KPrS2 (R-3m) was studied in PBEsol, where its non-f band gap (PBEsol, valence from the Hubbard-I limit) equals 2.0 eV.